Computed values

Q: What does r2SCAN give for Sc5Ag2Si8 [Imm2]?
A: The unit-cell volume is 522.9 Å³ and the number of formula units Z is 2.

Task: estimate the HSEsol result for Al31Bi2Sb15As16 [P1].
Answer: unit cell volume 1651 Å³ and number of formula units Z 1

Task: estimate the PBEsol result for ZrNbN2 [P-6m2].
Answer: unit cell volume 52.03 Å³, number of formula units Z 1 and volume per atom 13.01 Å³

Q: What does PBE+D3 give for BiSbSTe2 [Cm]?
A: The volume of the unit cell is 624.1 Å³ and the number of atoms in the cell is 20.

Q: What does r²SCAN+U give for Al3VO6 [R-3]?
A: The unit cell volume (hexagonal axes) is 534.6 Å³ and the number of formula units Z is 6.

Task: estimate the MACE-MPA-0 (machine-learned potential) result for Pt8Zr [I4/mmm].
Answer: volume of the conventional unit cell (Z = 2) 290.1 Å³

Task: estimate the r2SCAN result for PbB2Se3S [C2].
Answer: unit-cell volume 302.9 Å³ and number of formula units Z 2

Task: estimate the revTPSS result for CaZnPN [P4/nmm].
Answer: volume of the conventional unit cell 123.9 Å³ and number of formula units Z 2